DFT results

- tetragonal ZnSiSb₂ (space group I4̄2d): r2SCAN+rVV10 and r2SCAN (remark: signs depend on the cell's orientation) piezoelectric strain coefficient d14 -0.7 pC/N, piezoelectric strain coefficient d36 -2.5 pC/N
- Gd7LuO12 (space group I212121): r2SCAN and HSE06 (remark: signs depend on the cell's orientation) piezoelectric strain coefficient d14 0.0 pC/N, piezoelectric strain coefficient d25 0.0 pC/N, piezoelectric strain coefficient d36 0.2 pC/N
- triclinic Ca₄Ti₄GeSi₃O₂₀ (space group P1): r2SCAN (remark: signs depend on the cell's orientation) piezoelectric strain coefficient d21 0.0 pC/N, piezoelectric strain coefficient d22 -8.7 pC/N, piezoelectric strain coefficient d23 0.2 pC/N, piezoelectric strain coefficient d24 -0.5 pC/N, piezoelectric strain coefficient d25 0.1 pC/N, piezoelectric strain coefficient d26 12.8 pC/N
- Ca4YO(BO3)3 (space group Cm): r2SCAN (remark: signs depend on the cell's orientation) piezoelectric strain coefficient d11 1.5 pC/N, piezoelectric strain coefficient d12 3.2 pC/N, piezoelectric strain coefficient d13 -3.3 pC/N, piezoelectric strain coefficient d15 5.3 pC/N, piezoelectric strain coefficient d24 7.1 pC/N, piezoelectric strain coefficient d26 10.3 pC/N
- NbOI2 (space group C2): r2SCAN+rVV10 and r2SCAN (remark: signs depend on the cell's orientation) piezoelectric strain coefficient d14 -0.9 pC/N, piezoelectric strain coefficient d16 1.6 pC/N, piezoelectric strain coefficient d21 -9.1 pC/N, piezoelectric strain coefficient d22 41.7 pC/N, piezoelectric strain coefficient d23 -4.0 pC/N, piezoelectric strain coefficient d25 -2.1 pC/N
- monoclinic Cu₂B₂Se₃S (space group C2): r2SCAN (remark: signs depend on the cell's orientation) piezoelectric strain coefficient d14 -2.8 pC/N, piezoelectric strain coefficient d16 1.2 pC/N, piezoelectric strain coefficient d21 -0.1 pC/N, piezoelectric strain coefficient d22 0.2 pC/N, piezoelectric strain coefficient d23 0.3 pC/N, piezoelectric strain coefficient d25 -1.2 pC/N
- BaGe2As2 (space group P42mc): r2SCAN+rVV10 and r2SCAN (remark: signs depend on the cell's orientation) piezoelectric strain coefficient d15 -1.2 pC/N, piezoelectric strain coefficient d31 0.3 pC/N, piezoelectric strain coefficient d33 0.2 pC/N
- GeO2 (space group Ama2): r2SCAN (remark: signs depend on the cell's orientation) piezoelectric strain coefficient d15 -7.7 pC/N, piezoelectric strain coefficient d24 12.6 pC/N, piezoelectric strain coefficient d31 -1.2 pC/N, piezoelectric strain coefficient d32 2.8 pC/N, piezoelectric strain coefficient d33 -1.2 pC/N
- Ba2MgAsP (space group Cmc21): r2SCAN+rVV10 and r2SCAN (remark: signs depend on the cell's orientation) piezoelectric strain coefficient d15 -2.4 pC/N, piezoelectric strain coefficient d24 -15.3 pC/N, piezoelectric strain coefficient d31 -1.5 pC/N, piezoelectric strain coefficient d32 -13.1 pC/N, piezoelectric strain coefficient d33 15.8 pC/N
- cubic Ga₈As₇P (space group F4̄3m): r2SCAN (remark: signs depend on the cell's orientation) piezoelectric strain coefficient d14 3.8 pC/N
- La4MnOSe6 (space group P63mc): r2SCAN and HSE06 (remark: signs depend on the cell's orientation) piezoelectric strain coefficient d15 -17.4 pC/N, piezoelectric strain coefficient d31 1.1 pC/N, piezoelectric strain coefficient d33 -5.7 pC/N
- monoclinic Cu₂Al₂TeSe₃ (space group C2): r2SCAN (remark: signs depend on the cell's orientation) piezoelectric strain coefficient d34 -0.7 pC/N, piezoelectric strain coefficient d36 -0.2 pC/N